Simulation summary

formula & symmetry & method & remark & result \\
\hline
IrCuSn4 & P4/mmm, tetragonal & HSE06 & - & theoretical band gap 0.00 eV \\
K2GdCl5 & Pnma, orthorhombic & r2SCAN+rVV10 & - & VBM offset between the two spin channels 0.02 eV; onset of opposite-spin states above the bottom of the conduction band 1.16 eV \\
SrMg4Pt & Pmma & r2SCAN & - & mean atomic volume 24.8 Å³/atom \\
Pd5SiBi & P4/mmm, tetragonal & r2SCAN & - & minimum Pd–Si interatomic distance 2.44 Å; minimum Pd–Bi interatomic distance 2.83 Å \\
a-Ge26Se56S18 & - & r2SCAN with HSE06's shift & a learned potential made the glass; this method failed a lab check: Tauc gap, between like materials & theoretical Tauc gap 1.920 eV \\
Ba2Ni17 & R-3m & r2SCAN & - & net spin moment 0.54 μB per atom \\
Rb2MnCr2Se6 & C2/m, monoclinic & r2SCAN+rVV10 & - & Vzz at the Rb nucleus -7.38 ×10²¹ V/m²; electric field gradient asymmetry η at the rubidium nucleus 0.05; Rb quadrupolar coupling constant CQ (absolute value) 23.8 MHz; highest NQR transition frequency for Rb 11.9 MHz; Vzz at the Mn nucleus 0.84 ×10²¹ V/m²; electric field gradient asymmetry η at the manganese nucleus 0.16 \\
BaMgIrIn2 & P4/mmm, tetragonal & r2SCAN & - & ρλ product along the least favorable axis 34.9 ×10⁻¹⁶ Ω m²; current spin polarisation P 24 % \\